Computed values

formula, symmetry, theory, unit cell volume [Å³], number of atoms in the cell
Co2KTe2, "Cmmm, orthorhombic", r2SCAN, 505.6, 20